DFT results

Q: What does r2SCAN give for NbPd<sub>4</sub>Pt<sub>4</sub> [#139]?
A: The volume is 15.3 A^3/atom.

Task: estimate the r2SCAN with HSE06 band edges result for a Sr-site vacancy (V<sub>Sr</sub>) in Ag<sub>2</sub>S<sub>4</sub>SiSr [#23] (in the growth environment that most promotes this defect).
Answer: formation energy at the VBM for charge state 0 -0.04 eV, formation energy at the VBM for charge state -1 0.00 eV and formation energy at the VBM for charge state -2 0.16 eV

Q: What does LDA give for N<sub>4</sub>ScTi<sub>3</sub> [#65]?
A: The bulk elastic modulus is 297 GPa.

Task: estimate the r2SCAN result for Cu<sub>2</sub>GdO<sub>4</sub>Y [#164].
Answer: number of 3d electrons per copper atom in filled states 9.6, barycentre of the filled part of the Cu 3d band referenced to the valence band edge E<sub>v</sub> -0.99 eV, number of 2p electrons per oxygen atom in filled states 5.0 and barycentre of the filled part of the O 2p band referenced to the valence band edge E<sub>v</sub> -3.57 eV

Task: estimate the r2SCAN+rVV10 result for As<sub>2</sub>BaZn [#139].
Answer: C<sub>11</sub> 118 GPa, C<sub>12</sub> 20.8 GPa, C<sub>13</sub> 31.6 GPa, C<sub>33</sub> 96.5 GPa, C<sub>44</sub> 35.7 GPa and C<sub>66</sub> 30.5 GPa

Q: What does HSE06 give for C<sub>36</sub>H<sub>26</sub>N<sub>8</sub> [#2]?
A: The calculated electronic band gap is 2.52 eV.

Task: estimate the r2SCAN+rVV10 result for S<sub>4</sub>Sr<sub>2</sub>V [#34].
Answer: volume 25.4 A^3/atom

Task: estimate the r2SCAN+rVV10 result for Fm-3m Pt(110) deposited on P2<sub>1</sub>/m Bi<sub>2</sub>In<sub>4</sub>S<sub>9</sub>(001).
Answer: minimum interfacial distance 2.28 Å and interface dipole barrier 0.45 eV

Task: estimate the r2SCAN+rVV10 result for platinum ditelluride [#166].
Answer: D(E<sub>F</sub>) with spin-orbit interaction 0.28 per eV per atom

Task: estimate the r2SCAN result for AlGa<sub>2</sub>Mn<sub>5</sub> [#139].
Answer: unscreened plasma frequency 2.66 eV, root-mean-square Fermi velocity 2.76 ×10⁵ m/s, ρ<sub>0</sub> × λ 21.7 ×10⁻¹⁶ Ω m², smallest principal plasma frequency 2.30 eV, largest principal plasma frequency 3.27 eV and ρ × λ (best axis) 17.6 ×10⁻¹⁶ Ω m²

Q: What does PBEsol give for CaO<sub>5</sub>SrW [#1]?
A: The ε<sub>s</sub> is 9.3.

Task: estimate the r2SCAN+U result for clinoferrosilite (ferrous metasilicate).
Answer: mean Fe Bader volume 10.0 Å3, mean Si Bader volume 2.8 Å3 and mean O Bader volume 14.1 Å3

Q: What does HSE06 give for As<sub>2</sub>ScSr<sub>2</sub> [#72]?
A: The calculated direct band gap is 0.47 eV.

Q: What does r2SCAN+rVV10 give for C6N16 [P63/m] (remark: no self-trapped carrier was found)?
A: The self-trapping energy of the hole polaron is 0.00 eV.

Task: estimate the HSE06 result for AlGaSSe<sub>2</sub> [#9] ((001)-plane biaxial strain: -4.5%).
Answer: volume 22.6 A^3/atom

Task: estimate the DD-PBE0+SOC result for Br<sub>10</sub>CsP<sub>2</sub>Rb<sub>3</sub> [#25] (pressure: 0.5 GPa).
Answer: calculated minimum direct energy gap 4.375 eV